{"compound": "SrZrPd2", "space_group": "P4/mmm", "system": "-1% biaxial strain in the (001) plane", "method": "PBEsol+DMFT", "γ [mJ/(mol K²)]": 5.740}